Calculated properties

[r²SCAN+D4] TaNb8C3P5SBr (R3m): unit cell volume (hexagonal axes) = 867.0 Å³, number of formula units Z = 3, volume per atom = 15.21 Å³
[optB88-vdW] SnSiGe2 (P-4m2): volume of the conventional unit cell = 105.2 Å³, number of formula units Z = 1, volume per atom = 26.29 Å³
[LDA] 2H-WS2: unit cell volume (6 atoms) = 101.4 Å³
[PET-OMat-S (machine-learned potential)] HfMo2NbN4 (Pmm2): volume of the conventional unit cell (Z = 1) = 85.11 Å³
[r²SCAN] Mg2OS (Pmmn): unit cell volume = 110.9 Å³, number of formula units Z = 2
[r²SCAN] BaPt6B4 (P-3m1): cell volume = 176.2 Å³, number of formula units Z = 1
[r²SCAN] Sr6Rh5O15 (R32): volume of the conventional unit cell (hexagonal axes, Z = 3) = 1057 Å³
[r²SCAN] MnCo7 (Fm-3m): conventional cell volume = 356.8 Å³, number of atoms in the cell = 32
[r²SCAN] Mg3NiPt12 (P4/mmm): unit-cell volume (Z = 1) = 238.9 Å³
[optB86b-vdW] Ba4H4At3Br (I4mm): unit cell volume (24 atoms) = 688.6 Å³
[HSE] Zr2TeSe (Pmc21): cell volume V = 179.5 Å³, number of atoms in the cell = 8
[LDA] InAuPdSn (P3m1): cell volume = 80.76 Å³, number of atoms in the cell = 4
[HSE12s] Mn5Fe (Cmmm): unit cell volume = 218.0 Å³, number of formula units Z = 2
[GGA-PBEsol] InB4P5 (R3m): conventional cell volume (hexagonal axes) = 409.4 Å³, number of atoms in the cell = 30, volume per atom = 13.65 Å³
[BLYP] AlB2-type TiB2 (P6/mmm): unit cell volume (Z = 1) = 26.46 Å³, volume per atom = 8.821 Å³
[r²SCAN] Pd12InBi3 (P4/mmm): unit cell volume = 270.4 Å³, number of formula units Z = 1